Simulation summary

FePd2Cu (space group P4/mmm) | r2SCAN+rVV10 | volume of the unit cell: 53.40 Å³ | number of atoms in the cell: 4
Gd2Si2O7 (space group Pnma) | DFT-r2SCAN | volume of the unit cell: 582.1 Å³ | number of atoms in the cell: 44 | volume per atom: 13.23 Å³
Sc2ZrIn (space group P4/mmm, No. 123) | r2SCAN+D3(BJ)-ATM | volume of the unit cell: 91.31 Å³ | number of formula units Z: 1
TiO2 (titanium dioxide) (space group Pna21, No. 33) | AM05 | volume of the unit cell: 291.4 Å³ | number of atoms in the cell: 12 | volume per atom: 24.28 Å³
CsBa11Th4Au24Zn8 (space group P6/mmm, No. 191) | DFT-r2SCAN | volume of the unit cell (48 atoms): 1301 Å³ | volume per atom: 27.10 Å³
V10CoNi (space group C2/m) | HSEsol | volume of the unit cell (24 atoms): 291.0 Å³
Ba3B2As4 (space group P212121, No. 19) | SevenNet-l3i5+D3(BJ) (machine-learned potential) | volume of the unit cell (36 atoms): 1102 Å³
rock-salt strontium oxide (space group Fm-3m, No. 225) | DFT-PBEsol | volume of the unit cell: 134.4 Å³ | number of formula units Z: 4